Simulation summary

Formula, Symmetry, Theory, Result
tetragonal U2N2Po, I4/mmm, DFT (r2SCAN), mean atomic volume 20 Å³/atom
monoclinic K2SiS4, C2/m, DFT (r2SCAN), net magnetic moment μ 0.0 μB per atom
Sm2CoMnO6, P21/c, r²SCAN+U and HSE06, strongest infrared line wavenumber 445 cm-1; infrared intensity IIR of the strongest IR-active phonon 1216 km/mol; combined IR intensity of all vibrational modes 8917 km/mol; highest polar longitudinal optical phonon frequency 678 cm-1
tetragonal Zn5Zr4Sc, P4/mmm, DFT (r2SCAN), mean atomic volume 18 Å³/atom